Simulation summary

- V3Rh2Pt in Imma: r2SCAN n(V 3d) per atom summed over filled states 3.8, vanadium 3d band centre (filled states only, Fermi level at zero) -1.94 eV, n(Rh 4d) per atom summed over filled states 8.2, rhodium 4d band centre (filled states only, Fermi level at zero) -3.22 eV, n(Pt 5d) per atom summed over filled states 8.8, platinum 5d band centre (filled states only, Fermi level at zero) -4.32 eV
- rhombohedral Pb4CmF11 in R3m: r2SCAN hole effective mass in the ab plane 11 mₑ
- rhombohedral KPt2Se3 in R-3m: HSE06 calculated smallest direct gap 1.56 eV, calculated band gap in the presence of spin-orbit coupling 1.44 eV, calculated lowest direct energy gap with spin–orbit effects 1.44 eV
- cubic Rb4AgCd3F12 in Im-3m: r²SCAN shifted to the HSE06 gap refractive index in the long-wavelength limit 1.58, high-frequency dielectric constant ε∞ 2.50, refractive index at a wavelength of 589 nm 1.77, direct absorption onset at α = 1 μm⁻¹ 2.11 eV, calculated energy difference ΔE (absorption onset minus band gap) 0.11 eV, direct absorption onset at α = 10 μm⁻¹ 2.81 eV
- HfTi2C3 in P-3m1: r2SCAN mean specific surface energy of the Wulff polyhedron 1.758 J/m2, proportion of the equilibrium particle surface occupied by the dominant facet type 100 %, flatness of the equilibrium crystal shape 1, elongation ratio of the Wulff shape 1, Wulff shape sphericity Ψ 0.81, ΔEf (5 nm particle) -0.793 eV atom⁻¹
- monoclinic ordered Mg0.5Zn0.5Se in Cm, lithium replacing zinc (Li_Zn), position 2a, x/a = 0.75, y/b = 0, z/c = 0.25: r²SCAN+rVV10 with HSE06 band edges (remark: further charges may be stable) 0–0 transition energy for electron capture starting from charge state 0 2.33 eV, reorganisation energy λ for electron capture by a centre of charge 0 0.47 eV, mean energy of the phonons coupled to electron capture by a center of charge 0 28 meV, lower bound on the Huang–Rhys factor S for electron capture in charge state 0 16.9, classical activation energy for non-radiative electron capture by a centre of charge 0 1.84 eV, luminescence band maximum for radiative capture of an electron by the defect with charge 0 1.86 eV
- tetragonal MgHgZn2Se4 in I-42m: GW (G₀W₀@r²SCAN) calculated smallest direct gap 2.27 eV, quasi-particle pole strength at the valence band top 0.77, Z_CBM 0.80, calculated band gap in the presence of spin-orbit coupling 2.16 eV, calculated lowest direct energy gap with spin–orbit effects 2.16 eV
- orthorhombic KAgCdSe2 in Cmme: r²SCAN+rVV10 hole effective mass along b 0.36 mₑ, hole effective mass along the a axis 1.4 mₑ, c-axis hole mass mh,c 2.1 mₑ
- monoclinic Cu2HfTe3 in C2/m, temperature: 600 K: r2SCAN median velocity of phonons carrying heat along the worst-conducting direction 1.2 km s⁻¹, median heat-carrier lifetime in the least thermally conductive direction 16 ps
- cubic MgMn7 in Im-3m, double counting: fixed, bands: pbesol, kelvin: 600: PBEsol+DMFT at 600 K with a fixed double counting relative DMFT spectral weight of the magnetic ions at the poorer gap edge (taken as 0 for no gap or a gap set by a wide band) 0.00 %, site-averaged persistent magnetic moment μ_Mn in DMFT 3.53 μB
- HfZr6In5 in P2/m: r2SCAN product of resistivity and electron mean free path along the least favourable axis 28.2 ×10⁻¹⁶ Ω m²
- Cu3AsS4 in P-43m: r2SCAN Drude plasma frequency 2.1 eV, rms Fermi velocity √⟨v_F²⟩ 0.36 ×10⁶ m/s, electron–phonon coupling-weighted log-average phonon energy ħω_log 17 meV, Allen–Dynes root-mean-square phonon frequency ω2 22 meV, Eliashberg function moment 2∫ω α²F(ω) dω 120 meV², phonon energy at which the cumulative electron-phonon coupling λ(ω) reaches half its total 18 meV